* YTiN [No. 113]: r²SCAN (remark: the magnetic order is undecided) largest atomic moment 0.47 μB, magnetisation 0.05 T, size of the spin polarisation at Fermi level 3 %, lead of parallel spins over the best other order 0.0 meV per magnetic atom
* Ta2PdTe4 [No. 164]: r2SCAN+rVV10 density 9.54 g/cm³, energy above competing phases 148 meV/atom, cohesive energy 4.74 eV/atom, states at Fermi level 0.57 per eV per atom
* ordered Zr0.5Ti0.5Pd2 [No. 63]: r²SCAN permittivity at 633 nm (ε1) 6.8, permittivity at 633 nm (ε2) 20
* KTlPuBr6 [No. 163]: r2SCAN+rVV10 mean electron mass 32.00 electron masses
* Rb2BeO2 [No. 14]: r2SCAN shifted to the HSE06 gap onset of direct absorption at 1 per μm 4.77 eV, calculated onset above band gap 0.47 eV, onset of direct absorption at 10 per μm 6.34 eV, direct absorption at 589 nm 0.00 per μm, efficiency of an ideal solar cell 0.5 μm thick by direct absorption 0.0 %
* ordered CaIrIn0.5Al1.5 [No. 8]: r²SCAN elastic constant (C46) 2.6 GPa
* Cu7Ag [Fmmm]: r²SCAN mean Bader basin volume (Cu) 11.8 Å³, mean Bader basin volume (Ag) 15.2 Å³
* CsMnZr6I14 [No. 64]: r2SCAN+rVV10 nearest neighbours (Mn–Zr) 2.44 Å, nearest neighbours (Zr–I) 2.90 Å, nearest neighbours (Cs–I) 3.92 Å
* B3 HfN: MACE-MPA-0 (machine-learned potential) bulk modulus 176 GPa [observed: HfN (rock salt, Fm-3m): bulk modulus = 306 GPa]
* Li3MoO3F3 [No. 146], P = 3 GPa: r²SCAN lattice constant a 4.973 Å, lattice constant c 13.68 Å, density 3.771 g/cm³, mean distance to the nearest neighbour 1.864 Å, shortest distance from Mo to its first shell of neighbours 1.742 Å, longest distance from Mo to its first shell of neighbours 1.742 Å
* CsPtAtO6 [P312]: r2SCAN shifted to the HSE06 gap calculated onset above band gap 0.17 eV, onset of direct absorption at 10 per μm 2.29 eV, direct absorption at 589 nm 0.00 per μm, efficiency of an ideal solar cell 0.5 μm thick by direct absorption 14.9 %
* Ta2NbB6 [No. 162], neutral V_Ta center, supercell size: 27 atoms: r²SCAN density of states within about 0.4 eV of the Fermi level 0.224 states/eV per atom
* sulvanite-type Cu3VTe4 [No. 215], Cu_i center, at the chemical potential limit most favorable to the defect: r2SCAN+rVV10 with HSE06 band edges formation energy with Fermi level at valence band top (charge +1) 0.01 eV, formation energy with Fermi level at valence band top (charge 0) 0.71 eV
* AmWO4 [C2/c]: r2SCAN+U sizes of spin moments (with spin-orbit coupling, Am) 5.33 μB, sizes of spin moments (with spin-orbit coupling, W) 0.41 μB, net spin moment (with spin-orbit coupling) 6.83 μB per formula unit
* C16H12N2O8PtS4 [No. 2], P = 6 GPa: r2SCAN+D3(BJ) lowest optical phonon at the zone centre (negative if imaginary) 76.62 cm⁻¹
* PtTe2S6 [C2/m]: r2SCAN+rVV10 gap slope with pressure -136 meV/GPa, calculated gap slope with log volume 2.76 eV, calculated least direct gap slope with log volume 3.14 eV, hydrostatic bulk modulus 20.2 GPa
* NiCr2O4 [No. 46]: r2SCAN+U mean Bader charge (Ni) 1.33 e, mean Bader charge (Cr) 1.85 e, mean Bader charge (O) -1.26 e
* La4CoAu2 [No. 12]: r²SCAN field gradient Vzz (Co) 3.99 ×10²¹ V/m², field gradient's asymmetry (Co) 0.94, quadrupole coupling size (Co) 40.5 MHz, highest NQR line (Co) 7.86 MHz
* La3LuZr4O14 [No. 166]: r²SCAN energy above hull 31 meV/atom, cohesive energy 7.35 eV/atom, density 6.37 g/cm³
* Rb3CdH5 [No. 140], +0.8% (001) biaxial strain: r²SCAN lowest optical phonon at the zone centre (negative if imaginary) 34.82 cm⁻¹, mean electronic relative permittivity 2.891, long-wavelength refractive index (mean over directions) 1.700, birefringence (extraordinary less ordinary index) 0.023
* Hf5Ag3 [No. 123]: PET-OMat-S (machine-learned potential) elastic constant C44 60.41 GPa, Poisson's ratio (Hill average) 0.315, longitudinal speed of sound in a polycrystal 3.706 km/s, transverse speed of sound in a polycrystal 1.925 km/s, elastic Debye temperature 234.5 K
* Li4MoBr6F [No. 216]: r2SCAN+U+rVV10 mean electron mass 0.80 electron masses
* CaP2O6 [No. 9], Y_Ca center, Wyck. 4a, frac. coords. 0.24 0.31 0.52, most defect-favoring growth limit: r2SCAN with HSE06 band edges (remark: further charges may be stable) formation energy with Fermi level in mid gap 0.79 eV
* ordered InP0.2As0.6Sb0.2 [No. 44]: PET-OMAD-S (machine-learned potential) bulk modulus 53 GPa